AgCuCdGeSe4 (#82)
functional: r2SCAN+rVV10
cell volume V: 388.5 Å³
number of formula units Z: 2

Mn-Fe-Ga compound Mn3FeGa4 (#123)
functional: r2SCAN
cell volume V: 110.3 Å³
number of atoms in the cell: 8
volume per atom: 13.79 Å³

ordered Ga0.5In0.5As (#166)
functional: SOGGA
cell volume V (hexagonal axes, 12 atoms): 243.1 Å³

manganese scandium hafnium selenide MnSc2HfSe6 (#164)
functional: r2SCAN+rVV10
cell volume V: 235.8 Å³
number of atoms in the cell: 10

Pd-Bi compound Pd2Bi (#36)
functional: r2SCAN+rVV10
cell volume V: 450.2 Å³
number of formula units Z: 8
volume per atom: 18.76 Å³

titanium cobalt silicide Ti4Co4Si7 (#139)
functional: r2SCAN
cell volume V (Z = 4): 754.2 Å³

KHCl2 (#11)
functional: r2SCAN+rVV10
cell volume V: 197.7 Å³
number of formula units Z: 2

Be3ZnSe3Te (#6)
functional: PET-OMat-S (machine-learned potential)
cell volume V (Z = 1): 161.8 Å³

TbTiVN4 (Pnma)
functional: r2SCAN
cell volume V (Z = 4): 338.5 Å³

Nb3Ta2Mo4 (P-3m1)
functional: PBEsol
cell volume V: 147.8 Å³
number of atoms in the cell: 9
volume per atom: 16.42 Å³

Hf-Co compound HfCo5 (#216)
functional: HISS
cell volume V: 330.3 Å³
number of atoms in the cell: 24
volume per atom: 13.76 Å³

Sr-Rh-Sn compound SrRh2Sn2 (#139)
functional: TM
cell volume V: 221.4 Å³
number of atoms in the cell: 10